Simulation summary

Compound	Space group	Method	Remark	Result
trigonal Ga₃B₃N₄P₂	#156	rev-vdW-DF2	-	cell volume 143.4 Å³; number of formula units Z 1
GeSi3O8	C2/m	DFT (PBEsol)	-	unit cell volume 197.7 Å³; number of formula units Z 2; volume per atom 8.238 Å³
2H-SiGe	-	DFT (PBE)	-	volume of the unit cell 87.68 Å³; number of formula units Z 2; volume per atom 21.92 Å³
BaZn5	P6/mmm	DFT-LDA	-	cell volume V (6 atoms) 116.0 Å³; volume per atom 19.33 Å³
orthorhombic IrB	#62	PET-MAD-S 1.6 (machine-learned potential)	-	conventional cell volume (8 atoms) 92.19 Å³; volume per atom 11.52 Å³
rhombohedral Ta₄WTe₁₀	#160	r2SCAN+rVV10	-	cell volume (hexagonal axes) 1214 Å³; number of atoms in the cell 45
Hf2Mn3Ni	R-3m	r2SCAN meta-GGA	-	conventional cell volume (hexagonal axes, 18 atoms) 277.9 Å³
rhombohedral Ni₄Sb₃S₅	#146	DFT (PBEsol)	-	volume of the conventional unit cell (hexagonal axes) 583.5 Å³; number of atoms in the cell 36
monoclinic Ga₂GeSiO₇	#8	MACE-MPA-0 (machine-learned potential)	-	unit cell volume (22 atoms) 250.2 Å³
Nb	-	DFT (PBEsol)	-	volume of the unit cell (2 atoms) 34.91 Å³
orthorhombic ScRe₄Si₂	#65	r2SCAN meta-GGA	-	unit cell volume (Z = 2) 223.4 Å³; volume per atom 15.96 Å³
rhombohedral BiMnO₃	#146	PET-OMat-S (machine-learned potential)	not the ground state	unit-cell volume (hexagonal axes, 30 atoms) 387.1 Å³
monoclinic SrCaPd₆Ga	#8	HISS	-	cell volume 338.0 Å³; number of atoms in the cell 18; volume per atom 18.78 Å³
trigonal LiAlH₄	#152	r2SCAN meta-GGA	-	unit cell volume (18 atoms) 234.5 Å³
Ba2NiGa	R3m	r2SCAN+rVV10	-	unit cell volume (hexagonal axes) 421.3 Å³; number of formula units Z 3
ScFeC2	P4/nmm	r2SCAN meta-GGA	-	unit cell volume 82.96 Å³; number of formula units Z 2; volume per atom 10.37 Å³
monoclinic Cd₂Sn₂PAs₃	#5	WC	-	unit cell volume 442.5 Å³; number of formula units Z 2; volume per atom 27.65 Å³
tetragonal NaNi₂AlSe₄	#121	vdW-DF	-	unit cell volume (Z = 2) 359.8 Å³
Eu3Ge5	P-62m	r2SCAN meta-GGA	-	volume of the unit cell (8 atoms) 195.5 Å³; volume per atom 24.44 Å³
tetragonal SrZn₁₁	#141	r2SCAN+rVV10	-	unit-cell volume 751.7 Å³; number of atoms in the cell 48
tetragonal BaCu₂Ge₂	#129	r2SCAN meta-GGA	-	unit cell volume 200.3 Å³; number of atoms in the cell 10
orthorhombic CuMgRhO₄	#74	r2SCAN+U	-	volume of the conventional unit cell 307.7 Å³; number of formula units Z 4
HgIn4P4Te	R3m	PET-OMat-S (machine-learned potential)	-	unit-cell volume (hexagonal axes) 845.8 Å³; number of formula units Z 3
rhombohedral Tl₂SrO₂	#166	r2SCAN meta-GGA	-	unit-cell volume (hexagonal axes) 318.9 Å³; number of atoms in the cell 15
rhombohedral La₂TeS	#160	PET-MAD-S 1.6 (machine-learned potential)	-	unit cell volume (hexagonal axes, 12 atoms) 356.7 Å³; volume per atom 29.72 Å³
orthorhombic In₃GaAs₂Sb₂	#25	DFT (PBEsol)	-	unit cell volume 238.9 Å³; number of formula units Z 1
orthorhombic TbPtGe	#62	r2SCAN meta-GGA	-	conventional cell volume (12 atoms) 233.3 Å³
tetragonal BiAlO₃	#99	CAM-B3LYP	-	volume of the conventional unit cell 59.66 Å³; number of atoms in the cell 5
monoclinic KZnScCl₆	#5	r2SCAN meta-GGA	-	unit cell volume 494.2 Å³; number of formula units Z 2
rhombohedral Cs₃Ag₃P₂	#166	DFT (PBEsol)	-	unit-cell volume (hexagonal axes, Z = 3) 725.7 Å³; volume per atom 30.24 Å³
ScFClI	R3m	SevenNet-l3i5+D3(BJ) (machine-learned potential)	-	unit cell volume (hexagonal axes, 12 atoms) 258.2 Å³
tetragonal Ca₃PClBr₂	#123	PBEsol+D3(BJ)	-	unit cell volume (7 atoms) 183.9 Å³